| formula | space group | system | method | remark | E_form [eV] |
|---|---|---|---|---|---|
| trigonal Mg3Y3Rh2Zn | P31m | neutral magnesium vacancy, 27-atom cell, from the pure elements | GAM | doubtful: it includes the strain energy of another functional's geometry | 0.2 |
| monoclinic CsGaSe2 | C2/c | neutral cesium vacancy, 32-atom cell, from the pure elements | PBEsol | - | 3.6 |
| tetragonal LiSr2IrO6 | I4/m | neutral oxygen vacancy, O-rich | r2SCAN | - | 0.7 |
| monoclinic BaMg2Sb2 | C2/c | neutral interstitial oxygen, 40-atom cell, from the pure elements | r2SCAN | - | -2.6 |
| Zr4Ta2C5 | C2/m | neutral C vacancy, site 4h at 0 0.16 0.5, C-rich | r2SCAN | - | 2.0 |
| TaW3S5Se3 | Cm | neutral S vacancy (site 5 of 5), 24-atom cell, from the pure elements | r2SCAN+SOC | doubtful: it includes the strain energy of another functional's geometry | 3.4 |
| Pd4Zn2GaSn | P4/mmm | neutral Zn vacancy (14-fold site), 32-atom cell, from the pure elements | MACE-MPA-0 (machine-learned potential) | - | 0.5 |
| rhombohedral LiAlPb2O6 | R3 | neutral native oxygen interstitial, 40-atom cell, from the pure elements | LDA | doubtful: it includes the strain energy of another functional's geometry | 1.0 |